Simulation summary

* amorphous SiO2/largely crystalline HfO2 with an oxide layer of 50% Be and 50% Nb, at 10.9×10¹⁴ cations/cm²: r2SCAN with HSE06's opening (remark: a learned potential made the glass; this method failed its lab check) calculated slab gap 4.211 eV